First-principles data

Compound & Symmetry & Method & ΔHf [eV per atom] \\
\hline
CsAgH4N2 & Pm & DFT (PBEsol) & -0.08 \\